Computed values

| compound | method | electronic heat capacity coefficient γ [mJ/(mol K²)] |
|---|---|---|
| L12 Fe3Pt | PBEsol+DMFT | 84.08 |